r2SCAN gives VGaAl [No. 139] a 11 component of the elastic stiffness tensor in Voigt notation of 167 GPa, a 12 component of the elastic stiffness tensor in Voigt notation of 134 GPa, a 13 component of the elastic stiffness tensor in Voigt notation of 51.3 GPa, a 33 component of the elastic stiffness tensor in Voigt notation of 322 GPa, a 44 component of the elastic stiffness tensor in Voigt notation of 45.1 GPa and a 66 component of the elastic stiffness tensor in Voigt notation of 115 GPa.
r2SCAN+rVV10 predicts that CaLa5S6 [C2/m] has a 44 component of the elastic stiffness tensor in Voigt notation of 66.9 GPa, a 55 component of the elastic stiffness tensor in Voigt notation of 67.3 GPa, a 66 component of the elastic stiffness tensor in Voigt notation of 46.7 GPa, a 15 component of the elastic stiffness tensor in Voigt notation of -29.5 GPa, a 25 component of the elastic stiffness tensor in Voigt notation of 29.0 GPa and a 35 component of the elastic stiffness tensor in Voigt notation of -0.1 GPa.
r2SCAN gives HfTiCo2Sb2 [No. 6] a 11 component of the elastic stiffness tensor in Voigt notation of 266 GPa, a 12 component of the elastic stiffness tensor in Voigt notation of 110 GPa, a 13 component of the elastic stiffness tensor in Voigt notation of 82.9 GPa, a 22 component of the elastic stiffness tensor in Voigt notation of 266 GPa, a 23 component of the elastic stiffness tensor in Voigt notation of 82.0 GPa and a 33 component of the elastic stiffness tensor in Voigt notation of 294 GPa.
r2SCAN gives NiRhIn2 [No. 123] a 11 component of the elastic stiffness tensor in Voigt notation of 178 GPa, a 12 component of the elastic stiffness tensor in Voigt notation of 137 GPa, a 13 component of the elastic stiffness tensor in Voigt notation of 141 GPa, a 33 component of the elastic stiffness tensor in Voigt notation of 177 GPa, a 44 component of the elastic stiffness tensor in Voigt notation of 77.3 GPa and a 66 component of the elastic stiffness tensor in Voigt notation of 75.4 GPa.
r2SCAN gives TiCuP2 [P4/nmm] a 11 component of the elastic stiffness tensor in Voigt notation of 243 GPa, a 12 component of the elastic stiffness tensor in Voigt notation of 89.8 GPa, a 13 component of the elastic stiffness tensor in Voigt notation of 90.4 GPa, a 33 component of the elastic stiffness tensor in Voigt notation of 213 GPa, a 44 component of the elastic stiffness tensor in Voigt notation of 67.1 GPa and a 66 component of the elastic stiffness tensor in Voigt notation of 83.0 GPa.
r2SCAN gives magnesium thiogallate (MgGa2S4) [No. 15] a 44 component of the elastic stiffness tensor in Voigt notation of 33.3 GPa, a 55 component of the elastic stiffness tensor in Voigt notation of 21.4 GPa, a 66 component of the elastic stiffness tensor in Voigt notation of 29.5 GPa, a 15 component of the elastic stiffness tensor in Voigt notation of -0.4 GPa, a 25 component of the elastic stiffness tensor in Voigt notation of -11.1 GPa and a 35 component of the elastic stiffness tensor in Voigt notation of -11.5 GPa.
r2SCAN+U gives FeRhO4 [No. 14] a 44 component of the elastic stiffness tensor in Voigt notation of 142 GPa, a 55 component of the elastic stiffness tensor in Voigt notation of 89.0 GPa, a 66 component of the elastic stiffness tensor in Voigt notation of 128 GPa, a 15 component of the elastic stiffness tensor in Voigt notation of 43.8 GPa, a 25 component of the elastic stiffness tensor in Voigt notation of -22.1 GPa and a 35 component of the elastic stiffness tensor in Voigt notation of 20.3 GPa.
r2SCAN predicts that SrAg2AlSi [No. 44] has a 44 component of the elastic stiffness tensor in Voigt notation of 30.8 GPa, a 55 component of the elastic stiffness tensor in Voigt notation of 35.5 GPa and a 66 component of the elastic stiffness tensor in Voigt notation of 23.2 GPa.
r2SCAN gives Nb2Se2S [No. 11] a 46 component of the elastic stiffness tensor in Voigt notation of 10.8 GPa.
r2SCAN gives Sc4RuRh3 [Pmmm] a 44 component of the elastic stiffness tensor in Voigt notation of 89.1 GPa, a 55 component of the elastic stiffness tensor in Voigt notation of 57.9 GPa and a 66 component of the elastic stiffness tensor in Voigt notation of 58.1 GPa.
r2SCAN gives Ta2NbMn9 [P1] a 24 component of the elastic stiffness tensor in Voigt notation of 1.5 GPa, a 25 component of the elastic stiffness tensor in Voigt notation of -0.4 GPa, a 26 component of the elastic stiffness tensor in Voigt notation of 10.4 GPa, a 34 component of the elastic stiffness tensor in Voigt notation of 3.4 GPa, a 35 component of the elastic stiffness tensor in Voigt notation of 1.3 GPa and a 36 component of the elastic stiffness tensor in Voigt notation of 0.0 GPa.
r2SCAN+rVV10 gives Nb2PTe2 [No. 166] a 11 component of the elastic stiffness tensor in Voigt notation of 139 GPa, a 12 component of the elastic stiffness tensor in Voigt notation of 39.3 GPa, a 13 component of the elastic stiffness tensor in Voigt notation of 21.3 GPa, a 33 component of the elastic stiffness tensor in Voigt notation of 44.8 GPa, a 44 component of the elastic stiffness tensor in Voigt notation of 8.8 GPa and a 14 component of the elastic stiffness tensor in Voigt notation of -4.0 GPa.
r2SCAN gives Ni3Cu [No. 123] a 11 component of the elastic stiffness tensor in Voigt notation of 353 GPa, a 12 component of the elastic stiffness tensor in Voigt notation of 92.8 GPa, a 13 component of the elastic stiffness tensor in Voigt notation of 171 GPa, a 33 component of the elastic stiffness tensor in Voigt notation of 266 GPa, a 44 component of the elastic stiffness tensor in Voigt notation of 131 GPa and a 66 component of the elastic stiffness tensor in Voigt notation of 59.5 GPa.
r2SCAN+rVV10 predicts that C14H18CdO12S2 [No. 2] has a 45 component of the elastic stiffness tensor in Voigt notation of -5.3 GPa, a 46 component of the elastic stiffness tensor in Voigt notation of -0.2 GPa and a 56 component of the elastic stiffness tensor in Voigt notation of -2.4 GPa.
r2SCAN predicts that CrRuAs [Pnma] has a 11 component of the elastic stiffness tensor in Voigt notation of 205 GPa, a 12 component of the elastic stiffness tensor in Voigt notation of 94.8 GPa, a 13 component of the elastic stiffness tensor in Voigt notation of 104 GPa, a 22 component of the elastic stiffness tensor in Voigt notation of 284 GPa, a 23 component of the elastic stiffness tensor in Voigt notation of 126 GPa and a 33 component of the elastic stiffness tensor in Voigt notation of 332 GPa.
r2SCAN predicts that Sr2IrPt3Sn4 [No. 115] (remark: elastically unstable) has a 11 component of the elastic stiffness tensor in Voigt notation of 128 GPa, a 12 component of the elastic stiffness tensor in Voigt notation of 45.6 GPa, a 13 component of the elastic stiffness tensor in Voigt notation of 96.7 GPa, a 33 component of the elastic stiffness tensor in Voigt notation of 149 GPa, a 44 component of the elastic stiffness tensor in Voigt notation of 22.0 GPa and a 66 component of the elastic stiffness tensor in Voigt notation of -5.6 GPa.
r2SCAN predicts that HfMoSi [No. 62] has a 44 component of the elastic stiffness tensor in Voigt notation of 134 GPa, a 55 component of the elastic stiffness tensor in Voigt notation of 112 GPa and a 66 component of the elastic stiffness tensor in Voigt notation of 147 GPa.
r2SCAN predicts that manganese(II) iodate (Mn(IO3)2) [No. 4] has a 44 component of the elastic stiffness tensor in Voigt notation of 25.5 GPa, a 55 component of the elastic stiffness tensor in Voigt notation of 29.8 GPa, a 66 component of the elastic stiffness tensor in Voigt notation of 17.3 GPa, a 15 component of the elastic stiffness tensor in Voigt notation of 1.0 GPa, a 25 component of the elastic stiffness tensor in Voigt notation of 0.2 GPa and a 35 component of the elastic stiffness tensor in Voigt notation of -1.2 GPa.
r2SCAN+U predicts that Sr2ScWO6 [No. 148] has a 11 component of the elastic stiffness tensor in Voigt notation of 286 GPa, a 12 component of the elastic stiffness tensor in Voigt notation of 138 GPa, a 13 component of the elastic stiffness tensor in Voigt notation of 100 GPa, a 33 component of the elastic stiffness tensor in Voigt notation of 256 GPa, a 44 component of the elastic stiffness tensor in Voigt notation of 32.1 GPa and a 14 component of the elastic stiffness tensor in Voigt notation of 25.6 GPa.
r2SCAN+U predicts that Fe4Ti2O9 [No. 2] has a 24 component of the elastic stiffness tensor in Voigt notation of -2.7 GPa, a 25 component of the elastic stiffness tensor in Voigt notation of 0.4 GPa, a 26 component of the elastic stiffness tensor in Voigt notation of 10.9 GPa, a 34 component of the elastic stiffness tensor in Voigt notation of -23.9 GPa, a 35 component of the elastic stiffness tensor in Voigt notation of 2.9 GPa and a 36 component of the elastic stiffness tensor in Voigt notation of -3.7 GPa.
r2SCAN gives Sc10In3Te3 [No. 189] a 11 component of the elastic stiffness tensor in Voigt notation of 144 GPa, a 12 component of the elastic stiffness tensor in Voigt notation of 56.5 GPa, a 13 component of the elastic stiffness tensor in Voigt notation of 32.2 GPa, a 33 component of the elastic stiffness tensor in Voigt notation of 130 GPa and a 44 component of the elastic stiffness tensor in Voigt notation of 46.2 GPa.
r2SCAN+rVV10 predicts that ReTe2Cl12 [No. 2] has a 24 component of the elastic stiffness tensor in Voigt notation of -1.0 GPa, a 25 component of the elastic stiffness tensor in Voigt notation of -1.3 GPa, a 26 component of the elastic stiffness tensor in Voigt notation of -0.2 GPa, a 34 component of the elastic stiffness tensor in Voigt notation of 3.4 GPa, a 35 component of the elastic stiffness tensor in Voigt notation of 1.0 GPa and a 36 component of the elastic stiffness tensor in Voigt notation of -2.2 GPa.
r2SCAN gives Cu3TaSe2S2 [No. 35] a 44 component of the elastic stiffness tensor in Voigt notation of 20.1 GPa, a 55 component of the elastic stiffness tensor in Voigt notation of 19.7 GPa and a 66 component of the elastic stiffness tensor in Voigt notation of 36.2 GPa.
r2SCAN gives Hf2ON2 [No. 1] a 44 component of the elastic stiffness tensor in Voigt notation of 108 GPa, a 55 component of the elastic stiffness tensor in Voigt notation of 105 GPa, a 66 component of the elastic stiffness tensor in Voigt notation of 105 GPa, a 14 component of the elastic stiffness tensor in Voigt notation of 1.5 GPa, a 15 component of the elastic stiffness tensor in Voigt notation of 1.6 GPa and a 16 component of the elastic stiffness tensor in Voigt notation of 0.4 GPa.
r2SCAN+rVV10 gives La6Bi2Sb3Te [No. 12] a 46 component of the elastic stiffness tensor in Voigt notation of -9.3 GPa.
r2SCAN gives Cs2Ca3(SO4)4 [No. 14] a 46 component of the elastic stiffness tensor in Voigt notation of -3.4 GPa.
r2SCAN gives Ti5Zn4Al [No. 123] a 11 component of the elastic stiffness tensor in Voigt notation of 210 GPa, a 12 component of the elastic stiffness tensor in Voigt notation of 46.9 GPa, a 13 component of the elastic stiffness tensor in Voigt notation of 91.0 GPa, a 33 component of the elastic stiffness tensor in Voigt notation of 170 GPa, a 44 component of the elastic stiffness tensor in Voigt notation of 112 GPa and a 66 component of the elastic stiffness tensor in Voigt notation of 44.6 GPa.
r2SCAN gives Ti3TaC [No. 12] a 11 component of the elastic stiffness tensor in Voigt notation of 254 GPa, a 12 component of the elastic stiffness tensor in Voigt notation of 132 GPa, a 13 component of the elastic stiffness tensor in Voigt notation of 98.0 GPa, a 22 component of the elastic stiffness tensor in Voigt notation of 258 GPa, a 23 component of the elastic stiffness tensor in Voigt notation of 134 GPa and a 33 component of the elastic stiffness tensor in Voigt notation of 231 GPa.
r2SCAN predicts that RhCu5 [No. 12] has a 46 component of the elastic stiffness tensor in Voigt notation of -8.9 GPa.
r2SCAN predicts that Pr2Re3B6 [No. 15] has a 44 component of the elastic stiffness tensor in Voigt notation of 123 GPa, a 55 component of the elastic stiffness tensor in Voigt notation of 136 GPa, a 66 component of the elastic stiffness tensor in Voigt notation of 113 GPa, a 15 component of the elastic stiffness tensor in Voigt notation of 36.6 GPa, a 25 component of the elastic stiffness tensor in Voigt notation of -6.4 GPa and a 35 component of the elastic stiffness tensor in Voigt notation of 0.7 GPa.
r2SCAN predicts that tetragonal YC2 [I4/mmm] has a 11 component of the elastic stiffness tensor in Voigt notation of 189 GPa, a 12 component of the elastic stiffness tensor in Voigt notation of 82.7 GPa, a 13 component of the elastic stiffness tensor in Voigt notation of 25.6 GPa, a 33 component of the elastic stiffness tensor in Voigt notation of 481 GPa, a 44 component of the elastic stiffness tensor in Voigt notation of 11.6 GPa and a 66 component of the elastic stiffness tensor in Voigt notation of 84.4 GPa.
r2SCAN predicts that SrCa(SO4)2 [P-3m1] has a 11 component of the elastic stiffness tensor in Voigt notation of 111 GPa, a 12 component of the elastic stiffness tensor in Voigt notation of 54.4 GPa, a 13 component of the elastic stiffness tensor in Voigt notation of 40.2 GPa, a 33 component of the elastic stiffness tensor in Voigt notation of 90.6 GPa, a 44 component of the elastic stiffness tensor in Voigt notation of 34.9 GPa and a 14 component of the elastic stiffness tensor in Voigt notation of 18.7 GPa.